DFT results

compound  space group  theory  result
KGeBrCl2  Pnma, No. 62  r2SCAN+rVV10  unit cell volume (20 atoms) 575.2 Å³
Na2ZrCl6  I4/m, No. 87  r2SCAN  unit cell volume (Z = 2) 495.8 Å³